First-principles data

CSi3 (C2/m) by PBEsol → volume of the conventional unit cell (16 atoms) 233.2 Å³
Pb2S2SnTe (I4/mmm) by r2SCAN → volume of the conventional unit cell 342.6 Å³, number of atoms in the cell 12
CaZrS3 (R32) by WC → unit-cell volume (hexagonal axes, Z = 6) 695.6 Å³
barium telluride (Ba3Te2) (R-3m) by r2SCAN+rVV10 → volume of the unit cell (hexagonal axes) 756.9 Å³, number of formula units Z 3
Po3Ra2Sr (P-3m1) by r2SCAN → unit-cell volume 282.7 Å³, number of atoms in the cell 6
zirconium gold nitride (Zr2AuN) (Cmcm) by r2SCAN → unit cell volume (16 atoms) 256.5 Å³, volume per atom 16.03 Å³
beta-plumbic oxide by r2SCAN → unit cell volume 84.60 Å³, number of formula units Z 2
HfVAl intermetallic (P4/nmm) by r2SCAN → volume of the unit cell (Z = 2) 103.0 Å³
perovskite potassium trifluorocobaltate(II) (Pm-3m) by r2SCAN-L → conventional cell volume 67.10 Å³, number of formula units Z 1, volume per atom 13.42 Å³
AgAu2Zn intermetallic (Pmmn) by r2SCAN → unit cell volume 132.4 Å³, number of atoms in the cell 8
Sr4RhAg3 intermetallic (R-3m) by LDA → volume of the conventional unit cell (hexagonal axes) 591.5 Å³, number of atoms in the cell 24, volume per atom 24.65 Å³
rock-salt BaTe (Fm-3m) by vdW-DF-cx → volume of the conventional unit cell 337.0 Å³, number of formula units Z 4, volume per atom 42.13 Å³